Computed values

Formula & Space group & Theory & Result \\
\hline
B3 hafnium(III) nitride & - & vdW-DF-cx & unit cell volume 115.8 Å³; number of atoms in the cell 8 \\
GeSi3O8 & Pmmm & PET-OMat-S (machine-learned potential) & unit cell volume 101.6 Å³; number of formula units Z 1; volume per atom 8.465 Å³ \\
B20 cobalt monosilicide & - & PET-OMAD-S (machine-learned potential) & unit cell volume (8 atoms) 84.30 Å³ \\
C$_{12}$H$_{32}$N$_2$O$_9$ & C2 & SevenNet-0+D3(BJ) (machine-learned potential) & unit cell volume 846.7 Å³; number of formula units Z 2; volume per atom 7.697 Å³ \\